Computed values

Q: What does r2SCAN+rVV10 give for MnRhZr2Te2 in P-4m2?
A: The total spin moment is 0.00 μB per formula unit.

Task: estimate the LDA+U result for FeCuBi2O6 in R3 (remark: not the ground state; doubtful).
Answer: total spin moment 3.0 μB per formula unit

Task: estimate the r2SCAN+rVV10 result for Bi7MoO8(NO3)8 in Cm.
Answer: total spin moment 3.00 μB per formula unit

Q: What does r2SCAN meta-GGA give for Pt3Ni3Cd2 in Pmmm (remark: another spin order may be lower)?
A: The total spin moment is 2.51 μB per formula unit.

Task: estimate the DFT (PBEsol) result for MnFeNi6 in Pmm2 (remark: another spin order may be lower).
Answer: total spin moment 9.15 μB per formula unit

Q: What does HSE06 hybrid DFT give for iron(II) molybdate (FeMoO4) in Cmcm (remark: other calculations of this phase find no net moment)?
A: The total spin moment is 4.00 μB per formula unit.

Q: What does r2SCAN+rVV10 give for TiSeCl in P21/m?
A: The total spin moment is 0.00 μB per formula unit.

Q: What does r2SCAN+U give for Zn2TaMoO6 in P21/m?
A: The total spin moment is 0.00 μB per formula unit.

Q: What does r2SCAN+U give for Sr2Fe2O5 in Fmmm?
A: The total spin moment is 0.00 μB per formula unit.

Q: What does r2SCAN meta-GGA give for LaSc2Zn in Immm?
A: The total spin moment is 0.00 μB per formula unit.

Q: What does r2SCAN+rVV10 give for Cs2S2O5 in P21/m?
A: The total spin moment is 0.00 μB per formula unit.

Q: What does r2SCAN meta-GGA give for MnOs in P63/mmc?
A: The total spin moment is 0.00 μB per formula unit.

Q: What does r2SCAN meta-GGA give for Hf3Zn3N in Fd-3m?
A: The total spin moment is 0.00 μB per formula unit.

Task: estimate the r2SCAN meta-GGA result for Mg4HgSe5 in R3m.
Answer: total spin moment 0.00 μB per formula unit

Task: estimate the r2SCAN meta-GGA result for ScFeGa in C2/m.
Answer: total spin moment 1.82 μB per formula unit

Task: estimate the r2SCAN meta-GGA result for USi2 in I41/amd (remark: the magnetic order is undecided).
Answer: total spin moment 0.00 μB per formula unit

Q: What does r2SCAN meta-GGA give for AcThFe4Ge4 in C2/m?
A: The total spin moment is 0.00 μB per formula unit.

Task: estimate the DFT (PBEsol) result for RuPt2Ni2Co5 in P4mm (remark: another spin order may be lower).
Answer: total spin moment 10.96 μB per formula unit

Task: estimate the r2SCAN meta-GGA result for SrCu6Si2 in P4/mmm.
Answer: total spin moment 0.00 μB per formula unit

Q: What does r2SCAN meta-GGA give for IrBe3 in P63/mmc?
A: The total spin moment is 0.00 μB per formula unit.

Task: estimate the optB88-vdW result for ScCoPdIn in F-43m (remark: other calculations of this phase find no net moment).
Answer: total spin moment 0.91 μB per formula unit

Q: What does r2SCAN meta-GGA give for Sr2Ni8P in Amm2?
A: The total spin moment is 2.30 μB per formula unit.

Q: What does r2SCAN+rVV10 give for lead sulfide (PbS) in Cmcm?
A: The total spin moment is 0.00 μB per formula unit.

Task: estimate the r2SCAN meta-GGA result for CsBi3O5 in P21/c.
Answer: total spin moment 0.00 μB per formula unit

Task: estimate the r2SCAN+rVV10 result for Ta5Fe in C2/m.
Answer: total spin moment 0.44 μB per formula unit

Task: estimate the r2SCAN meta-GGA result for Hf2Ta5Fe6 in R-3m.
Answer: total spin moment 0.00 μB per formula unit

Task: estimate the r2SCAN meta-GGA result for hafnium monosilicide (HfSi) in Cmcm.
Answer: total spin moment 0.00 μB per formula unit

Task: estimate the r2SCAN meta-GGA result for Re3N3F14 in P1.
Answer: total spin moment 0.00 μB per formula unit

Q: What does r2SCAN+rVV10 give for CoNi2Cu2 in I4mm (remark: another spin order may be lower)?
A: The total spin moment is 3.00 μB per formula unit.

Q: What does rev-vdW-DF2 give for Al2SeS in P3m1?
A: The total spin moment is 0.00 μB per formula unit.

Q: What does DFT (PBEsol) give for MnPt3 in P4/mmm (remark: not the ground state)?
A: The total spin moment is 3.67 μB per formula unit.

Q: What does r2SCAN meta-GGA give for SrAl2C2 in Pnma?
A: The total spin moment is 0.00 μB per formula unit.